Simulation summary

When La₂Ag₁₂Al₅ [R3̄m, #166] is calculated with r²SCAN, the energy above hull is 40 meV/atom, the cohesive energy is 3.38 eV/atom, the states at Fermi level is 0.43 per eV per atom, the unenhanced Sommerfeld coefficient is 19.0 mJ/(mol K²) and the density is 7.84 g/cm³.

When Rb₂MoO₂S₂ [C2/c, #15] is calculated with r2SCAN+rVV10, the vibrational entropy (50 K) is 39.9 J/(mol K), the vibrational entropy (100 K) is 97.3 J/(mol K), the vibrational entropy (200 K) is 179.9 J/(mol K), the vibrational entropy (298 K) is 236.6 J/(mol K), the vibrational entropy (600 K) is 347.9 J/(mol K) and the vibrational entropy (1000 K) is 434.7 J/(mol K).

We ran r²SCAN on Ag₂BiTeO₆ [R3̄, #148] and found that its energy above hull is 77 meV/atom, its cohesive energy is 3.50 eV/atom, its states at Fermi level is 0.44 per eV per atom, its unenhanced Sommerfeld coefficient is 10.3 mJ/(mol K²), its density is 8.08 g/cm³ and its formation energy with spin-orbit coupling is -0.709 eV/atom.

We ran r²SCAN on Ba2Rh12Si7 [P-6] and found that its energy above hull is 38 meV/atom, its cohesive energy is 5.65 eV/atom, its states at Fermi level is 0.51 per eV per atom, its unenhanced Sommerfeld coefficient is 25.4 mJ/(mol K²) and its density is 8.68 g/cm³.

We ran r²SCAN on Ca₆Au₅Bi [Cmmm, #65] and found that its energy above hull is 52 meV/atom, its cohesive energy is 3.50 eV/atom, its states at Fermi level is 0.48 per eV per atom, its unenhanced Sommerfeld coefficient is 13.4 mJ/(mol K²), its density is 8.04 g/cm³ and its formation energy with spin-orbit coupling is -0.840 eV/atom.

When ZrVGa₂ [Pnma, #62] is calculated with r²SCAN, the energy above hull is 89 meV/atom, the cohesive energy is 4.46 eV/atom, the states at Fermi level is 0.55 per eV per atom, the unenhanced Sommerfeld coefficient is 5.16 mJ/(mol K²) and the density is 6.95 g/cm³.

When Ta2VMo6 [C2/m] is calculated with r²SCAN, the energy above hull is 53 meV/atom, the cohesive energy is 6.15 eV/atom, the states at Fermi level is 0.47 per eV per atom, the unenhanced Sommerfeld coefficient is 9.90 mJ/(mol K²), the density is 11.53 g/cm³ and the formation energy with spin-orbit coupling is -0.114 eV/atom.

When amorphous Ni-Si-B (34 at.% Si and 12 at.% B, balance Ni) is calculated with r²SCAN (remark: a learned potential made the glass), the states at Fermi level is 0.33 per eV per atom and the bare Sommerfeld coefficient is 0.93 ×10⁻⁴ k_B/K per atom.

We ran r²SCAN on SrRu₂AsP [I4mm, #107] and found that its energy above hull is 0.0 meV/atom, its cohesive energy is 5.04 eV/atom, its states at Fermi level is 0.33 per eV per atom, its unenhanced Sommerfeld coefficient is 3.85 mJ/(mol K²) and its density is 6.88 g/cm³.

When LaRuGe3 [I4mm] is calculated with PBEsol+DMFT, the electronic heat capacity coefficient γ is 4.585 mJ/(mol K²).

When Sc3Rh3Ge2Si [P-62m] is calculated with PBEsol+DMFT, the electronic heat capacity coefficient γ is 8.838 mJ/(mol K²).

We ran PBEsol+DMFT on LuCo [R-3m] and found that its electronic heat capacity coefficient γ is 11.372 mJ/(mol K²).

When NiPdO2 [I4122] is calculated with r²SCAN, the mean linear thermal expansion coefficient at 300 K is 5.140 10⁻⁶/K, the mean Grüneisen parameter at 300 K is 1.029, the heat capacity at constant pressure at 300 K is 75.72 J/(mol K) and the entropy at 298.15 K is 73.12 J/(mol K).

When NdMg₂ [Fd3̄m, #227] is calculated with r²SCAN, the energy above hull is 8 meV/atom, the states at Fermi level is 0.94 per eV per atom, the unenhanced Sommerfeld coefficient is 6.66 mJ/(mol K²) and the density is 3.92 g/cm³.

When In₃SbS₂ [Pmn2₁, #31] is calculated with r2SCAN+rVV10, the isochoric heat capacity (50 K) is 71.4 J/(mol K), the isochoric heat capacity (100 K) is 116.4 J/(mol K), the isochoric heat capacity (200 K) is 139.2 J/(mol K), the isochoric heat capacity (298 K) is 144.6 J/(mol K), the isochoric heat capacity (600 K) is 148.2 J/(mol K) and the isochoric heat capacity (1000 K) is 149.4 J/(mol K).

When wolframite-type scandium niobate (ScNbO4) [P2/c, #13] is calculated with GGA-PBEsol, the mean linear thermal expansion coefficient at 300 K is 3.814 10⁻⁶/K, the mean Grüneisen parameter at 300 K is 0.723, the heat capacity at constant pressure at 300 K is 113.34 J/(mol K) and the entropy at 298.15 K is 104.40 J/(mol K).

When MnNi₂Al₄ [R3̄m, #166] is calculated with r²SCAN, the energy above hull is 19 meV/atom, the cohesive energy is 4.37 eV/atom, the states at Fermi level is 0.30 per eV per atom, the unenhanced Sommerfeld coefficient is 4.90 mJ/(mol K²) and the density is 4.91 g/cm³.

We ran r²SCAN on Ni₃Bi₄ [C2/m, #12] and found that its energy above hull is 16 meV/atom, its cohesive energy is 3.28 eV/atom, its states at Fermi level is 0.56 per eV per atom, its unenhanced Sommerfeld coefficient is 9.17 mJ/(mol K²), its density is 11.13 g/cm³ and its formation energy with spin-orbit coupling is 0.075 eV/atom.

We ran PBEsol+DMFT on NbAuMg [P6₃/mmc, #194] and found that its electronic heat capacity coefficient γ is 7.845 mJ/(mol K²).

When aluminum antimonide (AlSb) [F4̄3m, #216] is calculated with first-order quasi-harmonic phonons in HSE06 (with r2SCAN's k-mesh correction), the mean linear thermal expansion at 300 K by HSE06 is 4.2 10⁻⁶/K, the mean linear thermal expansion from 300 to 1000 K by HSE06 is 4.9 10⁻⁶/K, the mean Grüneisen parameter at 300 K by HSE06 is 0.55, the thermal pressure coefficient at 300 K by HSE06 is 0.71 MPa/K, the Reuss bulk modulus at 300 K by HSE06 is 55.2 GPa and the heat capacity at constant pressure at 300 K by HSE06 is 45.4 J/(mol K). When it is measured, the linear thermal expansion coefficient is 4.2 10⁻⁶/K (sphalerite, 300 K), the Grüneisen parameter is 0.6 (high-temperature value, thermal expansion), the bulk modulus is 58.2 GPa (zincblende) and the heat capacity is 48.4 J/(mol K) (273 K).

We ran r²SCAN on Mg₃RhPt₂ [P3̄m1, #164] and found that its energy above hull is 0.0 meV/atom, its cohesive energy is 4.45 eV/atom, its states at Fermi level is 0.17 per eV per atom, its unenhanced Sommerfeld coefficient is 2.40 mJ/(mol K²), its density is 10.38 g/cm³ and its formation energy with spin-orbit coupling is -0.772 eV/atom.

When ScRhGa₂ [Cmcm, #63] is calculated with r²SCAN, the energy above hull is 25 meV/atom, the cohesive energy is 4.60 eV/atom, the states at Fermi level is 0.57 per eV per atom, the unenhanced Sommerfeld coefficient is 5.40 mJ/(mol K²) and the density is 7.22 g/cm³.

We ran r2SCAN+rVV10 on manganese phosphorus trisulfide (MnPS3) [C2/m, #12] and found that its vibrational entropy (50 K) is 11.5 J/(mol K), its vibrational entropy (100 K) is 39.5 J/(mol K), its vibrational entropy (200 K) is 92.0 J/(mol K), its vibrational entropy (298 K) is 132.0 J/(mol K), its vibrational entropy (600 K) is 212.0 J/(mol K) and its vibrational entropy (1000 K) is 274.0 J/(mol K).

We ran PBEsol+DMFT on Co2AuSn [P4/mmm] (+2% biaxial strain in the (100) plane, other dimensions held) and found that its electronic heat capacity coefficient γ is 45.56 mJ/(mol K²).